Calculated properties

SrCaNb2O6 in P4/mmm was studied in GGA-PBE, where its cell volume V equals 131.9 Å³ and its number of formula units Z equals 1. Mg4AsBr5 in P-62m, #189 was studied in GGA-PBEsol, where its unit-cell volume equals 286.7 Å³ and its number of atoms in the cell equals 10. CdAsP in C2 was studied in r²SCAN+rVV10, where its cell volume V (Z = 4) equals 280.2 Å³. scheelite-type NaO4I was studied in PBEsol+D3, where its cell volume V (24 atoms) equals 327.3 Å³. Within LAK, cubic antiperovskite PbSr3O is found to have a unit cell volume (Z = 1) of 143.3 Å³ and a volume per atom of 28.67 Å³. CdMgTe2 in P4/mmm, #123 was studied in r²SCAN, where its conventional cell volume equals 109.5 Å³ and its number of formula units Z equals 1. Within GGA-PBEsol, In2PtBa in P21/m, #11 is found to have a volume of the conventional unit cell (8 atoms) of 206.0 Å³ and a volume per atom of 25.75 Å³. NiPd3SiGe3 in Pm was studied in PET-OMat-S (machine-learned potential), where its volume of the unit cell (Z = 2) equals 248.3 Å³. CuIn in P4/mmm was studied in PET-MAD-S 1.6 (machine-learned potential), where its unit cell volume (2 atoms) equals 33.70 Å³ and its volume per atom equals 16.85 Å³. Sr2PtAuIn12 in I4/mmm was studied in HSE03, where its volume of the conventional unit cell (32 atoms) equals 852.5 Å³. Within r²SCAN, Ir2RuRe in Cmcm, #63 is found to have a unit cell volume of 224.8 Å³ and a number of atoms in the cell of 16. cerium bromide in Cmcm, #63 was studied in rev-vdW-DF2, where its unit cell volume equals 478.5 Å³, its number of atoms in the cell equals 16 and its volume per atom equals 29.90 Å³. Within r²SCAN, Na3LiGa3Ge3O12(OH) in R3c is found to have a unit cell volume (hexagonal axes) of 2177 Å³ and a number of formula units Z of 6. Within r²SCAN, Sn2BaTe3 in C2/c, #15 is found to have a volume of the unit cell (Z = 4) of 900.8 Å³. Within rev-vdW-DF2, Te2As2S in R-3m is found to have a conventional cell volume (hexagonal axes) of 383.5 Å³ and a number of atoms in the cell of 15. Within r²SCAN+rVV10, Ru2RbP2 in I4/mmm, #139 is found to have a unit-cell volume of 209.5 Å³ and a number of atoms in the cell of 10. Cs2PuF6 in P-3m1 was studied in r²SCAN+U, where its conventional cell volume (9 atoms) equals 186.8 Å³. Pb4Zn4Se7Te in P3m1 was studied in GGA-PBEsol, where its unit cell volume equals 468.9 Å³ and its number of atoms in the cell equals 16. Sr2Ag3NaS4 in Cm, #8 was studied in r²SCAN, where its unit-cell volume (20 atoms) equals 454.7 Å³ and its volume per atom equals 22.73 Å³. Within r²SCAN+D3(BJ), Zr2NbSiC4 in P3m1, #156 is found to have a unit cell volume of 113.4 Å³ and a number of formula units Z of 1. Al2PAs in Pmn21, #31 was studied in PBE+D3(BJ), where its unit cell volume equals 172.1 Å³, its number of formula units Z equals 2 and its volume per atom equals 21.51 Å³. Within GGA-PBEsol, Al2Au2Se3S in P1, #1 is found to have a unit cell volume of 167.3 Å³ and a number of formula units Z of 1. ScY2Rb3Se6 in C2/m, #12 was studied in r²SCAN+rVV10, where its volume of the conventional unit cell equals 699.8 Å³, its number of atoms in the cell equals 24 and its volume per atom equals 29.16 Å³. Within PET-OMat-S (machine-learned potential), CsRbMgH4 in Cmcm is found to have a conventional cell volume (Z = 4) of 535.3 Å³.